DFT results

[GW (G₀W₀@HSE06)] Pb3CdSe4 (Amm2), at 3 gigapascals: threshold energy for strong absorption (10 per micrometer) = 1.932 eV, R(589 nm) = 47.62 %, 589 nm refractive index = 5.280, 193 nm refractive index = 1.189, imaginary part of the refractive index at 193 nm = 2.010